Simulation summary

[r²SCAN] Rb2Pt(CN)4(001) surface [No. 74], terminated by 2 N, with a half-occupied layer of Rb and 2 C beneath: surface energy per unit area = 0.3 J/m^2